Simulation summary

With r²SCAN, we obtain for Hf<sub>2</sub>CuN (Cmcm) a reflectance at 450 nm of 49 %, a reflectance at 550 nm of 52 %, a reflectance at 633 nm of 59 % and a reflectance at 650 nm of 58 %. With r²SCAN, we obtain for Sr<sub>2</sub>NiZn<sub>2</sub> (C2/m) a reflectance at 450 nm of 61 %, a reflectance at 550 nm of 60 %, a reflectance at 633 nm of 60 % and a reflectance at 650 nm of 60 %. With r²SCAN, we obtain for Mg<sub>4</sub>ZnGa<sub>2</sub> (R-3m) a reflectance at 450 nm of 73 %, a reflectance at 550 nm of 77 %, a reflectance at 633 nm of 75 % and a reflectance at 650 nm of 74 %. Calculations on Ca<sub>2</sub>YPd<sub>3</sub> (Cmmm) with r²SCAN yield a reflectance at 450 nm of 42 %, a reflectance at 550 nm of 62 %, a reflectance at 633 nm of 71 % and a reflectance at 650 nm of 72 %. Calculations on YPt2Al3 (P6/mmm) with r²SCAN yield a reflectance at 450 nm of 49 %, a reflectance at 550 nm of 53 %, a reflectance at 633 nm of 59 % and a reflectance at 650 nm of 61 %. Calculations on PrPd2Al (Pnma, #62) with r²SCAN yield a reflectance at 450 nm of 52 %, a reflectance at 550 nm of 54 %, a reflectance at 633 nm of 56 % and a reflectance at 650 nm of 57 %. With r²SCAN, we obtain for Mg<sub>2</sub>NbPt<sub>9</sub> (P4/mmm) a reflectance at 450 nm of 64 %, a reflectance at 550 nm of 67 %, a reflectance at 633 nm of 65 % and a reflectance at 650 nm of 64 %. Calculations on La<sub>2</sub>Ag<sub>3</sub>Al<sub>4</sub>Sn (P-4m2) with r²SCAN yield a reflectance at 450 nm of 55 %, a reflectance at 550 nm of 54 %, a reflectance at 633 nm of 58 % and a reflectance at 650 nm of 59 %. With r²SCAN, we obtain for DyNiP (P63/mmc) a reflectance at 450 nm of 32 %, a reflectance at 550 nm of 38 %, a reflectance at 633 nm of 54 % and a reflectance at 650 nm of 55 %. With r²SCAN, we obtain for Nb<sub>4</sub>WMo<sub>3</sub> (P4/mmm) a reflectance at 450 nm of 57 %, a reflectance at 550 nm of 53 %, a reflectance at 633 nm of 57 % and a reflectance at 650 nm of 59 %. With r²SCAN, we obtain for FePdPt<sub>2</sub> (R3m) a reflectance at 450 nm of 61 %, a reflectance at 550 nm of 65 %, a reflectance at 633 nm of 67 % and a reflectance at 650 nm of 68 %. Calculations on VMnRuGa (P4mm) with r²SCAN yield a reflectance at 450 nm of 53 %, a reflectance at 550 nm of 55 %, a reflectance at 633 nm of 56 % and a reflectance at 650 nm of 55 %. Calculations on Sr2Ag3Zn4Ga (P-4m2) with r²SCAN yield a reflectance at 450 nm of 72 %, a reflectance at 550 nm of 78 %, a reflectance at 633 nm of 76 % and a reflectance at 650 nm of 75 %. With r²SCAN, we obtain for Mg<sub>2</sub>Ag<sub>8</sub>Ga (C2/m) a reflectance at 450 nm of 68 %, a reflectance at 550 nm of 74 %, a reflectance at 633 nm of 84 % and a reflectance at 650 nm of 85 %. With r²SCAN, we obtain for Ba3CaZn3 (Cmcm) a reflectance at 450 nm of 57 %, a reflectance at 550 nm of 61 %, a reflectance at 633 nm of 65 % and a reflectance at 650 nm of 66 %. Calculations on MnNiPdAl (F-43m) with r²SCAN yield a reflectance at 450 nm of 45 %, a reflectance at 550 nm of 45 %, a reflectance at 633 nm of 47 % and a reflectance at 650 nm of 47 %. Calculations on Ca<sub>2</sub>Y<sub>2</sub>Au<sub>3</sub> (R-3m) with r²SCAN yield a reflectance at 450 nm of 38 %, a reflectance at 550 nm of 63 %, a reflectance at 633 nm of 70 % and a reflectance at 650 nm of 71 %. Calculations on Ca<sub>3</sub>NiGa<sub>3</sub> (C2/m) with r²SCAN yield a reflectance at 450 nm of 52 %, a reflectance at 550 nm of 60 %, a reflectance at 633 nm of 62 % and a reflectance at 650 nm of 63 %. Calculations on Sc<sub>5</sub>TiAs<sub>6</sub> (C2/m) with r²SCAN yield a reflectance at 450 nm of 43 %, a reflectance at 550 nm of 43 %, a reflectance at 633 nm of 43 % and a reflectance at 650 nm of 42 %. Calculations on ErPdCu<sub>4</sub> (F-43m) with r²SCAN yield a reflectance at 450 nm of 57 %, a reflectance at 550 nm of 48 %, a reflectance at 633 nm of 52 % and a reflectance at 650 nm of 51 %. With r²SCAN, we obtain for ScNiPdZn (F-43m) a reflectance at 450 nm of 43 %, a reflectance at 550 nm of 49 %, a reflectance at 633 nm of 54 % and a reflectance at 650 nm of 55 %. With r2SCAN+rVV10, we obtain for SnNb<sub>4</sub>Se<sub>8</sub> (C2/m) a reflectance at 450 nm of 45 %, a reflectance at 550 nm of 41 %, a reflectance at 633 nm of 38 % and a reflectance at 650 nm of 37 %. Calculations on Mo<sub>3</sub>N<sub>2</sub> (R-3c) with r²SCAN yield a reflectance at 450 nm of 53 %, a reflectance at 550 nm of 57 %, a reflectance at 633 nm of 58 % and a reflectance at 650 nm of 58 %. With r²SCAN, we obtain for HfTiNi2Cu2Al2 (P-4m2) a reflectance at 450 nm of 44 %, a reflectance at 550 nm of 43 %, a reflectance at 633 nm of 40 % and a reflectance at 650 nm of 41 %.